Simulation summary

crystal; symmetry; system; method; result
Zr3In; Pm-3n; -; DFT (PBEsol); "min. optical phonon freq. at Γ (imag. as negative) 94.66 cm^-1; mean coefficient of linear thermal expansion at T = 300 K 9.041 ppm/K; mode-averaged Grüneisen parameter at T = 300 K 1.520; isobaric heat capacity at 300 K 100.20 J/(mol K); S(298.15 K) 151.60 J/(mol K)"
TiCo3Al2(010); Cmmm; 6.1 Å film; PBEsol+DMFT; Sommerfeld coefficient γ 15.024 mJ/(mol K²)
β-calcium pentafluoroaluminate (CaAlF5); -; -; r2SCAN meta-GGA; "heat capacity at constant volume (50 K) 21.7 J/(mol K); heat capacity at constant volume (100 K) 60.2 J/(mol K); heat capacity at constant volume (200 K) 113.4 J/(mol K); heat capacity at constant volume (298 K) 139.3 J/(mol K); heat capacity at constant volume (600 K) 163.8 J/(mol K); heat capacity at constant volume (1000 K) 170.8 J/(mol K)"
TiSn3O8; Immm; -; harmonic phonons in HSE06 (as a correction to r2SCAN's); "phonon entropy at 298 K calculated with the HSE06 hybrid functional 204 J/(mol K); HSE06 harmonic constant-volume heat capacity C_V at 298 K 221 J/(mol K); high-to-low edge ratio of the lowest-lying vibrational band gap with the HSE06 hybrid functional (1 for a gapless spectrum) 1; HSE06 highest zone-center phonon frequency without the non-analytical correction 786 cm^-1; frequency of the most unstable phonon mode in HSE06 (negative, or 0 if all modes are stable) 0 cm^-1; lowest ω_opt(Γ) from HSE06 (< 0 if imaginary) 110 cm^-1"